Simulation summary

Ag2HgSiTe2Se2 (space group Pc)
functional: DFT-PBEsol
avg. distance from Te to its 4 NNs: 2.706 Å
avg. distance from Se to its 4 NNs: 2.567 Å